crystal & symmetry & method & unit cell volume (Z = 4) [Å³] \\
\hline
Co₂Al₅ & P6₃/mmc, hexagonal & r2SCAN+D3 & 371.6 \\